Calculated properties

formula	space group	functional	electron effective mass [m_e]
NiCo3Cr8S16	R3m	r2SCAN meta-GGA	8.80
CuTaN2	R-3m	rSCAN	0.34
SrBiMnFeO6	R3	r²SCAN+U	0.81
Pb3Zr2TiO9	Cm	r2SCAN meta-GGA	1.70
Ba3Sc2F12	P4/mbm	r2SCAN meta-GGA	14.00
AgPbUS4	Imma	r²SCAN+rVV10	8.80
Ca6N3H2I	P-3m1	r2SCAN meta-GGA	1.10
VOF3	Pca2_1	r²SCAN+rVV10	12.00
ZrTeFI	R3m	HLE17	2.10
BaAs2Se4	Cc	r²SCAN+rVV10	1.50
Rb2NaRhF6	Fm-3m	DFT-LDA	1.75
Li2ThSnS4	P2/m	r2SCAN meta-GGA	0.99
SrAl2O4	Ama2	r2SCAN meta-GGA	0.47
CuNpF6	P-1	r2SCAN meta-GGA	6.90
Ba3ZrNb4O15	P4bm	r2SCAN meta-GGA	1.30
Tl3CdMn2Cl9	P-3m1	r²SCAN+U+rVV10	0.40